Simulation summary

Ba3Nb2SnO9 (P-3m1) / r²SCAN / volume of the unit cell: 209.4 Å³ / number of atoms in the cell: 15
Cl1 Lu1 O1 (R-3m) / r2SCAN+rVV10 / cell volume V (hexagonal axes, 18 atoms): 325.4 Å³ / volume per atom: 18.08 Å³